Calculated properties

According to r2SCAN meta-GGA, Rh2Ga in P63/mmc has a mean Bader basin volume (Rh) of 15.3 Å³ and a mean Bader basin volume (Ga) of 10.9 Å³.
According to r2SCAN meta-GGA, YSc2Ni in Pnma has a mean Bader basin volume (Y) of 20.3 Å³, a mean Bader basin volume (Sc) of 18.9 Å³ and a mean Bader basin volume (Ni) of 32.1 Å³.
At the r2SCAN+rVV10 level, elpasolite Cs2NaYBr6 shows a mean Bader basin volume (Cs) of 40.8 Å³, a mean Bader basin volume (Na) of 8.8 Å³, a mean Bader basin volume (Y) of 14.3 Å³ and a mean Bader basin volume (Br) of 41.2 Å³.
At the r2SCAN meta-GGA level, MgPt5Te in P4/mmm shows a mean Bader basin volume (Mg) of 5.0 Å³, a mean Bader basin volume (Pt) of 19.2 Å³ and a mean Bader basin volume (Te) of 18.4 Å³.
At the r2SCAN meta-GGA level, ZrTi2Ni2Pd2As4 in Pm shows a mean Bader basin volume (Zr) of 13.6 Å³, a mean Bader basin volume (Ti) of 10.4 Å³, a mean Bader basin volume (Ni) of 13.0 Å³, a mean Bader basin volume (Pd) of 17.6 Å³ and a mean Bader basin volume (As) of 20.2 Å³.
At the r2SCAN meta-GGA level, NbFe6Al6 in Immm shows a mean Bader basin volume (Nb) of 17.0 Å³, a mean Bader basin volume (Fe) of 17.0 Å³ and a mean Bader basin volume (Al) of 9.2 Å³.
At the r2SCAN meta-GGA level, SrCd(SO4)2 in P-3 shows a mean Bader basin volume (Sr) of 17.1 Å³, a mean Bader basin volume (Cd) of 14.9 Å³, a mean Bader basin volume (S) of 3.5 Å³ and a mean Bader basin volume (O) of 15.6 Å³.
At the r2SCAN meta-GGA level, LaRhPdAu in Pmmm shows a mean Bader basin volume (La) of 17.9 Å³, a mean Bader basin volume (Rh) of 18.6 Å³, a mean Bader basin volume (Pd) of 18.0 Å³ and a mean Bader basin volume (Au) of 20.7 Å³.